Calculated properties

LaY0.5Ti0.5O3 [Pnma, no. 62], disordered solid solution by r²SCAN+U => site-averaged size of the atomic-sphere spin moment on titanium 0.67 μ_B
Hf0.5Mn0.5B2 [P6/mmm], random alloy by r2SCAN meta-GGA => site-averaged size of the atomic-sphere spin moment on manganese 3.29 μ_B
Co2Fe0.5Ti0.5Ga [Fm-3m, no. 225], disordered solid solution by r2SCAN meta-GGA => site-averaged size of the atomic-sphere spin moment on cobalt 1.07 μ_B, site-averaged size of the atomic-sphere spin moment on iron 2.97 μ_B, site-averaged size of the atomic-sphere spin moment on titanium 0.38 μ_B
Cr0.133Pb0.867Te [Fm-3m, no. 225], disordered solid solution by r²SCAN+rVV10 => site-averaged size of the atomic-sphere spin moment on chromium 3.79 μ_B
Gd0.375Sc0.625AlO3 [Pnma], random alloy by r2SCAN meta-GGA => site-averaged size of the atomic-sphere spin moment on gadolinium 6.83 μ_B